DFT results

Compound  Space group  System  Functional  Remark  Result
monoclinic zirconium(IV) oxide  -  defect pair of a magnesium dopant on a zirconium site and a silicon dopant on a zirconium site (Mg$_\text{Zr}$–Si$_\text{Zr}$)  HSE  the host may rearrange around Mg_Zr–Si_Zr(0)  metastable (0/-) acceptor level above the valence band 1.87 eV; metastable (0/-) acceptor level below the conduction band 3.34 eV
m-hafnium(IV) oxide  -  defect pair of a barium dopant on a hafnium site and a nitrogen dopant on an oxygen site (Ba$_\text{Hf}$–N$_\text{O}$)  r²SCAN  -  metastable (2+/+) double donor level above the valence band 1.25 eV; metastable (-/2-) double acceptor level above the valence band 2.61 eV; metastable (2-/3-) triple acceptor level above the valence band 2.09 eV
β-trisilicon tetranitride  -  defect pair of a boron dopant on a silicon site and a phosphorus dopant on a silicon site (B$_\text{Si}$–P$_\text{Si}$)  r²SCAN  -  metastable (0/-) acceptor level above the valence band 4.31 eV; metastable (-/2-) double acceptor level above the valence band 3.19 eV; metastable (2-/3-) triple acceptor level above the valence band 4.91 eV
indium gallium zinc oxide  P2/m  defect pair of a magnesium dopant on a zinc site and a nitrogen dopant on an oxygen site (Mg$_\text{Zn}$–N$_\text{O}$), an ordered alloy  HSE  -  metastable (3+/2+) triple donor level above the valence band 0.81 eV; metastable (3+/2+) triple donor level below the conduction band 2.18 eV; metastable (2+/+) double donor level above the valence band 1.12 eV; metastable (2+/+) double donor level below the conduction band 1.86 eV; metastable (+/0) donor level above the valence band 0.61 eV; metastable (+/0) donor level below the conduction band 2.37 eV